Measured properties

composition, source, unit-cell volume
"PdF2 (rutile type, P42/mnm, Z = 2)", measured, "82.65 Å³, or 13.78 Å³ per atom"